DFT results

crystal & space group & case & method & remark & result \\
\hline
amorphous Te60Ge21Si19 & - & - & r²SCAN+rVV10 & a learned potential made the glass & density (d) 4.823 g/cm3; modulus of elasticity 22.183 GPa; mean coordination number 2.790; mean bond distance 2.598 angstrom; energy of formation from the elements 0.033 eV/atom \\
SrLa3Zn2 & P4/mmm, no. 123 & - & PET-OMat-S (machine-learned potential) & - & E_form -0.2 eV/atom \\
strontium orthovanadate (10-11) surface & R-3m, no. 166 & - & r2SCAN meta-GGA & - & surface IP 5.0 eV \\
InAl7N8 & Cm & C on N's site, site 2a at 0.28 0 0.67 & r²SCAN with HSE06 band edges & - & zero-phonon transition energy for electron capture by the q = 0 defect 2.76 eV; Franck–Condon relaxation energy on electron trapping by the 0 charge state 0.77 eV; mean phonon energy Eph for capture of an electron by the 0 charge state 75 meV; S (Huang–Rhys, lower bound) for e⁻ capture at q = 0 10.2; classical barrier for nonradiative electron capture in the 0 charge state 1.28 eV; PL peak position for radiative electron capture by the 0 charge state 1.99 eV \\
ZrVO4 & P2/c & spins alternating (001) planes & HSE06 hybrid DFT & - & calculated minimum direct energy gap 2.812 eV; largest single-site spin moment (m_max) 0.973 μB \\
Cs2TlMgCl5 & Immm, no. 71 & - & HSE06 hybrid DFT & - & calculated Eg 5.3 eV \\
HfTa4C5 & I4/m & (001) surface, 6.7 Å film & HSE06 hybrid DFT & - & workfunction 3.2 eV \\
Na2SrThSe4 & P2/m & - & r²SCAN+rVV10 & - & electron effective mass me* along the b direction 0.57 m₀; me* along [101] 0.64 m₀; me* along [10−1] 3.2 m₀ \\
ordered PbSe0.8Te0.2 & P63/mmc, no. 194 & - & GFN1-xTB (tight binding) & - & lowest ω_opt(Γ) (< 0 if imaginary) 11.92 cm^-1 \\
Zr3SiO8 & I-42m, no. 121 & native oxygen interstitial (O_i), in the growth that favours it most & r²SCAN with HSE06 band edges & - & defect formation enthalpy with the Fermi energy at midgap 2.53 eV \\
MgBr2(0001) deposited on NaHoS2(0001) & - & - & r²SCAN+rVV10 with HSE06 band edges & 4f levels left out & valence band offset (MgBr2 relative to NaHoS2) -4.02 eV; conduction band offset (MgBr2 relative to NaHoS2) -1.67 eV \\
V4MoAl & P4/mmm & - & r2SCAN meta-GGA & - & mean Bader charge on vanadium atoms 0.25 e; mean Bader charge on molybdenum atoms -0.71 e; mean Bader charge on aluminum atoms -0.28 e \\
HfRhPdGa & I-4m2, no. 119 & - & r2SCAN meta-GGA & - & 400–700 nm absorption cross section per volume of a sphere in water in the small-particle limit 10 μm²/μm³; 700–1350 nm absorption cross section per volume of a sphere in water in the small-particle limit 3.9 μm²/μm³ \\
rock-salt yttrium bismuthide (111) surface & - & a half-occupied layer of Bi termination above Y & r²SCAN+rVV10 & - & azimuthally averaged tensile surface stress 0.0 N/m \\
SrPdP & Pmc21, no. 26 & - & r2SCAN meta-GGA & - & mean Bader charge on strontium atoms 1.42 e; mean Bader charge on palladium atoms -0.52 e; mean Bader charge on phosphorus atoms -0.90 e \\
barium borophosphate & P3121, no. 152 & at 600 K & r2SCAN meta-GGA & - & Λ_median of heat-carrying phonons 2.7 nm; thermal-conductivity-weighted median phonon group velocity 2.9 km s⁻¹; median relaxation time τ of the heat carriers 0.96 ps \\